Q: What does r2SCAN give for Al1 La1 Pt1 Zn2 in Imm2, orthorhombic?
A: The unscreened free-electron (Drude) plasma energy is 5.30 eV, the lowest principal unscreened plasma frequency is 4.29 eV, the lowest plasmon frequency is 13.39 eV, the plasmonic quality factor −ε_1/ε_2 at 633 nm is 0.68, the solar-weighted absorptance of an optically thick sample is 33 % and the visible light transmittance of a 10 nm film is 33 %.

Q: What does HSE06+D3(BJ) give for C18H10Cl2 in P-1 (at 4 GPa) (remark: doubtful)?
A: The m_e* is 3.96 m_0.

Q: What does r²SCAN+rVV10 give for Fe1 P1 Sr1 in P4/nmm, tetragonal?
A: The Fe–P nearest-neighbor distance is 2.30 angstrom and the Sr–P nearest-neighbor distance is 3.10 angstrom.

Q: What does r2SCAN give for Au1 Pd5 Ti6 in Cmmm, orthorhombic?
A: The formation energy from the elements is -0.53 eV per atom.

Q: What does r²SCAN+rVV10 give for C15H13N3O2S in P-1?
A: The occupation n_2p per N atom is 3.4, the occupied N 2p band center relative to the valence band maximum is -5.16 eV, the occupation n_3p per S atom is 1.6 and the occupied S 3p band center relative to the valence band maximum is -7.87 eV.

Task: estimate the r²SCAN+U+rVV10 result for F3 O3 V2 in Cm, monoclinic.
Answer: elastic constant C46 -1.7 GPa

Q: What does DD-RSH-CAM give for a N atom occupying an O lattice site (N_O) in Ca2 Hf1 O6 Zr1 in P21/c, monoclinic (site 4e at 0.14 0.2 0.44) (remark: further charges may be stable)?
A: The (+3/+2) defect level above the top of the valence band is 2.24 eV, the (+3/+2) defect level below the bottom of the conduction band is 5.02 eV, the (+2/0) defect level above the top of the valence band is 2.91 eV, the (+2/0) defect level below the bottom of the conduction band is 4.34 eV, the (0/-1) defect level above the top of the valence band is 3.28 eV and the (0/-1) defect level below the bottom of the conduction band is 3.97 eV.

Q: What does r2SCAN give for Hf2MnZn in P4/mmm?
A: The density of states at the Fermi energy including spin-orbit interaction is 0.50 per eV per atom and the cohesive energy per atom with spin-orbit coupling (SOC) is 4.35 eV per atom.

Task: estimate the PET-OMAD-S (machine-learned potential) result for B2NP in I-42d (+1% uniaxial strain along [100]).
Answer: atomic volume 8.6 Å³ per atom

Q: What does r2SCAN give for Ba4IrAg in C2/c?
A: The ρλ figure of merit along the worst transport axis is 71.7 ×10⁻¹⁶ Ω m².

Task: estimate the HSE06 result for KPdAlF6 in P312.
Answer: calculated E_gap 4.22 eV

Q: What does r²SCAN with HSE06 band edges give for a Ho antisite on the Pr site (Ho_Pr) in Ho3 Pr1 S6 in P21/m, monoclinic (remark: 4f levels left out)?
A: The (+2/0) defect level above the top of the valence band is 0.06 eV and the (+2/0) defect level below the bottom of the conduction band is 1.73 eV.

Task: estimate the r2SCAN result for Mo2 S1 Se3 in P3m1, trigonal.
Answer: large-polaron binding energy for holes 1 meV and electron Fröhlich polaron binding energy 1 meV

Q: What does PET-MAD-S 1.6 (machine-learned potential) give for the (1 0 0) surface plane of As1 Fr1 Se3 in P21, monoclinic (4.9 Å film)?
A: The specific surface energy is 0.35 J/m2.

Task: estimate the r²SCAN+U result for Cr2 O6 Ta1 in P-31m, trigonal.
Answer: 450 nm reflectance 20 %, 550 nm reflectance 19 %, 633 nm reflectance 18 % and 650 nm reflectance 18 %

Q: What does r²SCAN+U give for the (110) surface of Mg2VO4 in I41/amd (ending in half a plane of Mg2O4 over V, from the bulk band edges)?
A: The E_vac − E_VBM is 4.79 eV.

Q: What does r²SCAN+U give for Ag2 Cl9 K3 Np1 in P-3m1, trigonal?
A: The energy above hull (E_hull) is 54 meV atom⁻¹ and the density ρ is 3.25 g/cm³.

Task: estimate the PBEsol result for kesterite Ag2ZnSnTe4.
Answer: atomic volume 31.2 Å³ per atom

Q: What does HSE06 give for an O antisite on the Si site (O_Si) in Ca3 O1 Si1 in Imma, orthorhombic (remark: further charges may be stable)?
A: The (+1/0) defect level above the top of the valence band is 0.31 eV and the (+1/0) defect level below the bottom of the conduction band is 0.28 eV.

Q: What does r2SCAN give for Pd1 Rh2 Ta1 in P4/mmm, tetragonal?
A: The density of states at the Fermi energy is 0.80 per eV per atom.

Q: What does r2SCAN give for Ca2HfSnN4 in P2/m?
A: The m_e* is 0.42 m_0.

Q: What does r2SCAN give for As2 Ba3 Cr2 O5 Sc2 in I4/mmm, tetragonal?
A: The total magnetic moment per atom is 0.00 μ_B/atom.

Q: What does r2SCAN give for Ag4 In1 Sr2 Zn3 in P-4m2, tetragonal?
A: The colour parameter L* is 92, the a* value is -1, the color parameter b* is 5 and the chroma (C*_ab) is 5.

Q: What does HSE06 give for O3 Pb2 Tl2 in C2/c, monoclinic?
A: The calculated E_gap is 1.97 eV.

Task: estimate the r2SCAN result for Au1 Mg1 Rh1 Zn1 in F-43m, cubic.
Answer: Mg–Au nearest-neighbor distance 2.69 angstrom, Mg–Rh nearest-neighbor distance 2.69 angstrom and Rh–Zn nearest-neighbor distance 2.69 angstrom

Q: What does r2SCAN give for Ca5YIn6 in Immm?
A: The average volume of calcium atoms by Bader partitioning is 15.4 Å³, the average volume of yttrium atoms by Bader partitioning is 19.1 Å³ and the average volume of indium atoms by Bader partitioning is 39.8 Å³.

Q: What does r²SCAN+rVV10 give for AuInSi2Te6 in C2/c?
A: The formation energy from the elements is -0.10 eV per atom.

Task: estimate the HSE06+BSE result for LaTeO3F in P-1 (+1% uniaxial strain along [100], other dimensions held) (remark: doubtful).
Answer: E_b (lowest direct exciton) 1.267 eV, excitation energy of the lowest-lying bright excitonic state 3.886 eV and refractive index at λ = 589 nm from the Bethe–Salpeter equation 1.902

Experimentally, unstrained SiO2 (quartz, P3121) has a band gap of 9.0 eV (approximate).
Task: estimate the GW (G₀W₀@r²SCAN) result for coesite (SiO2) in C2/c, monoclinic (+1% biaxial strain in the (100) plane).
Answer: calculated E_gap 8.91 eV

Task: estimate the r2SCAN result for Ga1 Rh1 Ru1 V1 in F-43m, cubic.
Answer: Ru–Ga nearest-neighbor distance 2.60 angstrom, V–Rh nearest-neighbor distance 2.60 angstrom and V–Ru nearest-neighbor distance 2.60 angstrom

Q: What does r²SCAN+rVV10 and r²SCAN give for Mg3 O12 Si4 in Cc, monoclinic?
A: The elastic constant C44 is 16.2 GPa, the elastic constant C55 is 3.4 GPa, the elastic constant C66 is 81.3 GPa, the elastic constant C15 is -8.2 GPa, the elastic constant C25 is -6.8 GPa and the elastic constant C35 is -1.0 GPa.

Q: What does HSE06 give for Ca1 Ga2 Ni1 Ru1 in I-4m2, tetragonal?
A: The bulk elastic modulus is 86 GPa.